Within r2SCAN, Chevrel-phase BaMo$_6$S$_8$ is found to have a ħω_p of 0.65 eV, a square root of the mean-square Fermi velocity of 1.35 ×10⁵ m/s, a resistivity–mean free path product (ρλ) of 174 ×10⁻¹⁶ Ω m², a minimum unscreened plasma frequency of 0.61 eV, a largest principal plasma frequency of 0.71 eV and a resistivity–mean free path product along the best axis of 154 ×10⁻¹⁶ Ω m².